| formula | space group | theory | remark | result |
|---|---|---|---|---|
| Ti5Hg3 | P4/mmm | DFT (r2SCAN) | the magnetic order is undecided | total magnetic moment 0.00 μB per formula unit |
| CsNi3AuS2 | R-3m | DFT (r2SCAN) | the magnetic order is undecided | magnetic moment 1.64 μB per formula unit |
| HgAl2SnSe2S4 | P-4 | r2SCAN+rVV10 | - | net moment per formula unit 0.00 μB |
| Cs2Sc9Te12 | P-31m | r2SCAN+rVV10 | - | total magnetic moment per formula unit 0.00 μB |
| Eu4Te3 | R-3m | r2SCAN+rVV10 | the magnetic order is undecided | net moment 30.00 μB/formula unit |
| Ti2FeIr | P4/mmm | WC | - | net magnetisation per formula unit 0.62 μ_B |
| GaSb3O6 | R3c | r2SCAN+rVV10 | - | magnetic moment 0.00 μB/formula unit |
| PaSnSe3 | P2_1/m | r2SCAN+rVV10 | - | total magnetic moment 0.00 μB per formula unit |
| La5Ge3N | I4/mcm | r2SCAN+rVV10 | - | total magnetic moment 0.00 μB per formula unit |
| Ca2PaPuAs4 | P2/m | r2SCAN+rVV10 | - | magnetic moment per formula unit 5.00 μB |
| Hf2BC | Cmcm | DFT (r2SCAN) | - | net magnetic moment 0.00 μB per formula unit |
| NbMoIr2Co4 | Amm2 | AM05 | another spin order may be lower | magnetic moment 0.94 μB/formula unit |
| ScAl2 | I4_1/amd | DFT (r2SCAN) | - | magnetic moment 0.00 μB per formula unit |
| LiBH4 | P212121 | DFT (r2SCAN) | - | net moment 0.00 μB/formula unit |
| HgCd2 | I4/mmm | DFT (r2SCAN) | - | magnetic moment 0.00 μB/formula unit |
| PdC | Cmcm | r2SCAN+rVV10 | - | magnetic moment per formula unit 0.00 μB |
| MnBe2P2 | P-4m2 | DFT (r2SCAN) | - | net moment 0.00 μB/formula unit |
| PtTi15O32 | P-4m2 | DFT (r2SCAN) | - | net magnetisation per formula unit 0.00 μ_B |
| BeSiO3 | Ibca | DFT (r2SCAN) | - | total spin moment 0.00 μB/formula unit |
| Ge2SiO6 | P4_2/mnm | DFT (r2SCAN) | - | total magnetic moment per formula unit 0.00 μB |
| NiCu2 | Immm | DFT (r2SCAN) | - | net moment per formula unit 0.00 μB |
| MnCoRhIr | P4/mmm | DFT (r2SCAN) | - | net magnetic moment 0.39 μB per formula unit |
| V4ZrS5Se5 | P3m1 | MS-PBEl | another spin order may be lower | total magnetic moment 4.16 μB per formula unit |
| Sr4CrMoO8 | Cmmm | v2-sregTM | another spin order may be lower | total magnetic moment 3.45 μB per formula unit |
| RbCaAl3Si5O16 | P3 | r2SCAN+rVV10 | - | total spin moment 0.00 μB per formula unit |
| Ca4TiO5 | R-3m | r2SCAN+U | - | total magnetic moment 0.00 μB per formula unit |
| Ta2Cr3Fe | R-3m | AM05 | - | total spin moment per formula unit 1.50 μB |
| CrNi | Pm-3m | r2SCAN-L | - | total spin moment 0.00 μB/formula unit |
| Th6Tl2C | Fm-3m | r2SCAN+rVV10 | - | total magnetic moment 0.00 μB per formula unit |
| K3Ir2H9 | P6_3/mmc | DFT (r2SCAN) | - | total spin moment 0.00 μB/formula unit |
| GaN | - | DFT-PBE | - | net magnetic moment 0.00 μB/formula unit |
| CsMnTe2 | C2/m | r2SCAN+rVV10 | - | net magnetic moment 0.00 μB per formula unit |